Calculated properties

* monoclinic Pd₅B₂ in C2/c, monoclinic: r2SCAN √⟨u_a²⟩ of Pd at 298 K 0.079 Å, rms displacement of Pd along the b axis at 298 K 0.079 Å, u_rms,∥c(Pd, 298 K) 0.074 Å, √⟨u_a²⟩ of B at 298 K 0.115 Å, rms displacement of B along the b axis at 298 K 0.091 Å, u_rms,∥c(B, 298 K) 0.081 Å
* Cd2SeS in P3m1: r2SCAN+rVV10 u_rms,∥c(Cd, 298 K) 0.145 Å, √⟨u_⊥c²⟩ of Cd at 298 K 0.143 Å, u_rms,∥c(Se, 298 K) 0.127 Å, √⟨u_⊥c²⟩ of Se at 298 K 0.133 Å, u_rms,∥c(S, 298 K) 0.127 Å, √⟨u_⊥c²⟩ of S at 298 K 0.122 Å
* tetragonal MgCd₂ZnTe₄ in I4̄, tetragonal: r2SCAN+rVV10 u_rms,∥c(Mg, 298 K) 0.136 Å, √⟨u_⊥c²⟩ of Mg at 298 K 0.139 Å, u_rms,∥c(Cd, 298 K) 0.148 Å, √⟨u_⊥c²⟩ of Cd at 298 K 0.147 Å, u_rms,∥c(Zn, 298 K) 0.136 Å, √⟨u_⊥c²⟩ of Zn at 298 K 0.138 Å
* monoclinic MoAl₃ in C2/m, monoclinic: r2SCAN √⟨u_a²⟩ of Mo at 298 K 0.053 Å, rms displacement of Mo along the b axis at 298 K 0.051 Å, u_rms,∥c(Mo, 298 K) 0.053 Å, √⟨u_a²⟩ of Al at 298 K 0.068 Å, rms displacement of Al along the b axis at 298 K 0.071 Å, u_rms,∥c(Al, 298 K) 0.074 Å
* monoclinic CuInSeS in Cc, monoclinic: r2SCAN √⟨u_a²⟩ of Cu at 298 K 0.137 Å, rms displacement of Cu along the b axis at 298 K 0.136 Å, u_rms,∥c(Cu, 298 K) 0.128 Å, √⟨u_a²⟩ of In at 298 K 0.110 Å, rms displacement of In along the b axis at 298 K 0.107 Å, u_rms,∥c(In, 298 K) 0.108 Å
* orthorhombic Ba₂ZnSe₃ in Pnma, orthorhombic: r2SCAN+rVV10 √⟨u_a²⟩ of Ba at 298 K 0.111 Å, rms displacement of Ba along the b axis at 298 K 0.098 Å, u_rms,∥c(Ba, 298 K) 0.105 Å, √⟨u_a²⟩ of Zn at 298 K 0.108 Å, rms displacement of Zn along the b axis at 298 K 0.116 Å, u_rms,∥c(Zn, 298 K) 0.106 Å
* four-layer hexagonal barium ruthenate: r2SCAN u_rms,∥c(Ba, 298 K) 0.111 Å, √⟨u_⊥c²⟩ of Ba at 298 K 0.083 Å, u_rms,∥c(Ru, 298 K) 0.059 Å, √⟨u_⊥c²⟩ of Ru at 298 K 0.060 Å, u_rms,∥c(O, 298 K) 0.085 Å, √⟨u_⊥c²⟩ of O at 298 K 0.089 Å
* CoCrSbO6 in P42nm: r2SCAN+U u_rms,∥c(O, 298 K) 0.060 Å, √⟨u_⊥c²⟩ of O at 298 K 0.071 Å
* monoclinic AgCr₃O₈ in C2/m, monoclinic: r2SCAN+U √⟨u_a²⟩ of Ag at 298 K 0.111 Å, rms displacement of Ag along the b axis at 298 K 0.140 Å, u_rms,∥c(Ag, 298 K) 0.095 Å, √⟨u_a²⟩ of Cr at 298 K 0.077 Å, rms displacement of Cr along the b axis at 298 K 0.078 Å, u_rms,∥c(Cr, 298 K) 0.085 Å
* monoclinic Cu₂HgGeSe₃S in Cm, monoclinic: r2SCAN √⟨u_a²⟩ of Cu at 298 K 0.140 Å, rms displacement of Cu along the b axis at 298 K 0.130 Å, u_rms,∥c(Cu, 298 K) 0.142 Å, √⟨u_a²⟩ of Hg at 298 K 0.159 Å, rms displacement of Hg along the b axis at 298 K 0.141 Å, u_rms,∥c(Hg, 298 K) 0.156 Å
* tetragonal Sc₅GeTe₄ in I4/m, tetragonal: r2SCAN u_rms,∥c(Sc, 298 K) 0.105 Å, √⟨u_⊥c²⟩ of Sc at 298 K 0.104 Å, u_rms,∥c(Ge, 298 K) 0.095 Å, √⟨u_⊥c²⟩ of Ge at 298 K 0.093 Å, u_rms,∥c(Te, 298 K) 0.086 Å, √⟨u_⊥c²⟩ of Te at 298 K 0.092 Å
* monoclinic Eu(OH)Br in C2/m, monoclinic: r2SCAN √⟨u_a²⟩ of Eu at 298 K 0.141 Å, rms displacement of Eu along the b axis at 298 K 0.114 Å, u_rms,∥c(Eu, 298 K) 0.128 Å, √⟨u_a²⟩ of O at 298 K 0.133 Å, rms displacement of O along the b axis at 298 K 0.119 Å, u_rms,∥c(O, 298 K) 0.148 Å
* monoclinic Ba(N₃)₂ (barium azide) in P2₁/m, monoclinic: r2SCAN √⟨u_a²⟩ of Ba at 298 K 0.114 Å, rms displacement of Ba along the b axis at 298 K 0.108 Å, u_rms,∥c(Ba, 298 K) 0.118 Å, √⟨u_a²⟩ of N at 298 K 0.145 Å, rms displacement of N along the b axis at 298 K 0.151 Å, u_rms,∥c(N, 298 K) 0.137 Å
* monoclinic VOF (vanadium(III) oxyfluoride) in P2₁, monoclinic: r2SCAN+U √⟨u_a²⟩ of V at 298 K 0.066 Å, rms displacement of V along the b axis at 298 K 0.065 Å, u_rms,∥c(V, 298 K) 0.058 Å, √⟨u_a²⟩ of O at 298 K 0.083 Å, rms displacement of O along the b axis at 298 K 0.080 Å, u_rms,∥c(O, 298 K) 0.068 Å
* AgGaTe2 in I-42d: r2SCAN+rVV10 u_rms,∥c(Ag, 298 K) 0.171 Å, √⟨u_⊥c²⟩ of Ag at 298 K 0.171 Å, u_rms,∥c(Ga, 298 K) 0.120 Å, √⟨u_⊥c²⟩ of Ga at 298 K 0.124 Å, u_rms,∥c(Te, 298 K) 0.131 Å, √⟨u_⊥c²⟩ of Te at 298 K 0.122 Å
* triclinic AlVO₄ (aluminum vanadate) in P1̄, triclinic: r2SCAN √⟨u_a²⟩ of Al at 298 K 0.067 Å, rms displacement of Al along the b axis at 298 K 0.066 Å, u_rms,∥c(Al, 298 K) 0.069 Å, √⟨u_a²⟩ of V at 298 K 0.059 Å, rms displacement of V along the b axis at 298 K 0.063 Å, u_rms,∥c(V, 298 K) 0.063 Å
* NiSeO3·2H2O in P21/c: r2SCAN+U √⟨u_a²⟩ of Se at 298 K 0.081 Å, rms displacement of Se along the b axis at 298 K 0.088 Å, u_rms,∥c(Se, 298 K) 0.084 Å, √⟨u_a²⟩ of O at 298 K 0.103 Å, rms displacement of O along the b axis at 298 K 0.109 Å, u_rms,∥c(O, 298 K) 0.112 Å
* CsNi(CN)2Cl in I4/mmm: r2SCAN u_rms,∥c(N, 298 K) 0.172 Å, √⟨u_⊥c²⟩ of N at 298 K 0.124 Å, u_rms,∥c(Cl, 298 K) 0.139 Å, √⟨u_⊥c²⟩ of Cl at 298 K 0.157 Å
* triclinic K₂Mg(H₂P₂O₇)₂·2H₂O in P1̄, triclinic: r2SCAN √⟨u_a²⟩ of H at 298 K 0.179 Å, rms displacement of H along the b axis at 298 K 0.173 Å, u_rms,∥c(H, 298 K) 0.164 Å, √⟨u_a²⟩ of P at 298 K 0.102 Å, rms displacement of P along the b axis at 298 K 0.114 Å, u_rms,∥c(P, 298 K) 0.104 Å
* monoclinic Ba₂Ni₂ClF₇ in P2₁/m, monoclinic: r2SCAN+U √⟨u_a²⟩ of Ba at 298 K 0.104 Å, rms displacement of Ba along the b axis at 298 K 0.089 Å, u_rms,∥c(Ba, 298 K) 0.088 Å, √⟨u_a²⟩ of Ni at 298 K 0.084 Å, rms displacement of Ni along the b axis at 298 K 0.079 Å, u_rms,∥c(Ni, 298 K) 0.084 Å
* La3CrWO6S3 in P63/m: r2SCAN u_rms,∥c(O, 298 K) 0.082 Å, √⟨u_⊥c²⟩ of O at 298 K 0.084 Å, u_rms,∥c(S, 298 K) 0.076 Å, √⟨u_⊥c²⟩ of S at 298 K 0.079 Å
* ZrVO4 in C2/m: r2SCAN+U √⟨u_a²⟩ of O at 298 K 0.087 Å, rms displacement of O along the b axis at 298 K 0.101 Å, u_rms,∥c(O, 298 K) 0.084 Å
* monoclinic Ga₂Al₂GeO₈ in C2/m, monoclinic: r2SCAN √⟨u_a²⟩ of Ga at 298 K 0.065 Å, rms displacement of Ga along the b axis at 298 K 0.052 Å, u_rms,∥c(Ga, 298 K) 0.064 Å, √⟨u_a²⟩ of Al at 298 K 0.061 Å, rms displacement of Al along the b axis at 298 K 0.056 Å, u_rms,∥c(Al, 298 K) 0.059 Å
* Sr2LaRuO6 in P21/c: r2SCAN √⟨u_a²⟩ of Ru at 298 K 0.059 Å, rms displacement of Ru along the b axis at 298 K 0.058 Å, u_rms,∥c(Ru, 298 K) 0.060 Å, √⟨u_a²⟩ of O at 298 K 0.098 Å, rms displacement of O along the b axis at 298 K 0.097 Å, u_rms,∥c(O, 298 K) 0.101 Å
* orthorhombic CrH₂C₄PO₄ in Cmce, orthorhombic: r2SCAN+rVV10 √⟨u_a²⟩ of O at 298 K 0.188 Å, rms displacement of O along the b axis at 298 K 0.225 Å, u_rms,∥c(O, 298 K) 0.185 Å
* Li2CdSnS4 in Pmn21: r2SCAN √⟨u_a²⟩ of Sn at 298 K 0.104 Å, rms displacement of Sn along the b axis at 298 K 0.111 Å, u_rms,∥c(Sn, 298 K) 0.111 Å, √⟨u_a²⟩ of S at 298 K 0.119 Å, rms displacement of S along the b axis at 298 K 0.121 Å, u_rms,∥c(S, 298 K) 0.122 Å
* triclinic Ba₃Si₂B₆O₁₆ in P1̄, triclinic: r2SCAN √⟨u_a²⟩ of Ba at 298 K 0.085 Å, rms displacement of Ba along the b axis at 298 K 0.085 Å, u_rms,∥c(Ba, 298 K) 0.081 Å, √⟨u_a²⟩ of Si at 298 K 0.060 Å, rms displacement of Si along the b axis at 298 K 0.074 Å, u_rms,∥c(Si, 298 K) 0.063 Å
* sillimanite (Al₂SiO₅): r2SCAN √⟨u_a²⟩ of O at 298 K 0.077 Å, rms displacement of O along the b axis at 298 K 0.068 Å, u_rms,∥c(O, 298 K) 0.079 Å
* hexagonal LiBeSb in P6₃mc, hexagonal: r2SCAN u_rms,∥c(Li, 298 K) 0.156 Å, √⟨u_⊥c²⟩ of Li at 298 K 0.136 Å, u_rms,∥c(Be, 298 K) 0.103 Å, √⟨u_⊥c²⟩ of Be at 298 K 0.095 Å, u_rms,∥c(Sb, 298 K) 0.076 Å, √⟨u_⊥c²⟩ of Sb at 298 K 0.079 Å
* monoclinic YMnTe₃ in P2₁/m, monoclinic: r2SCAN+rVV10 √⟨u_a²⟩ of Te at 298 K 0.113 Å, rms displacement of Te along the b axis at 298 K 0.102 Å, u_rms,∥c(Te, 298 K) 0.100 Å
* M'-yttrium tantalate: r2SCAN √⟨u_a²⟩ of O at 298 K 0.075 Å, rms displacement of O along the b axis at 298 K 0.077 Å, u_rms,∥c(O, 298 K) 0.078 Å
* KNaTe in Pnma: r2SCAN+rVV10 √⟨u_a²⟩ of K at 298 K 0.154 Å, rms displacement of K along the b axis at 298 K 0.154 Å, u_rms,∥c(K, 298 K) 0.170 Å, √⟨u_a²⟩ of Na at 298 K 0.164 Å, rms displacement of Na along the b axis at 298 K 0.148 Å, u_rms,∥c(Na, 298 K) 0.149 Å